Ga3AlP4 in P-43m, interstitial H, in the growth that favours it most by r²SCAN with HSE06 band edges => formation energy with Fermi level at valence band top (charge +1) 1.02 eV, formation energy with Fermi level at valence band top (charge 0) 2.83 eV, formation energy with Fermi level at valence band top (charge -1) 3.62 eV
LaMg₂NbN₄ in Pmn2₁, magnesium-on-lanthanum antisite defect, Δμ at the growth limit of lowest defect ΔH_f by r²SCAN with HSE06 band edges (remark: further charges may be stable) => formation energy with Fermi level at valence band top (charge 0) 2.46 eV, formation energy with Fermi level at valence band top (charge -1) 2.81 eV
Ag₄HgGe₂S₇ in Cc, nitrogen incorporated on the sulfur sublattice, 4a site at x = 0.24, y = 0.17, z = 0.86, growth conditions giving the lowest defect formation energy by r²SCAN with HSE06 band edges => formation energy with Fermi level at valence band top (charge 0) 3.05 eV, formation energy with Fermi level at valence band top (charge -1) 3.14 eV
ScAlTeO₆ in P3̄1c, tellurium-on-aluminum antisite defect, Δμ at the growth limit of lowest defect ΔH_f by r²SCAN with HSE06 band edges (remark: further charges may be stable) => formation energy with Fermi level at valence band top (charge +3) -5.39 eV, formation energy with Fermi level at valence band top (charge +2) -2.44 eV, formation energy with Fermi level at valence band top (charge +1) 0.17 eV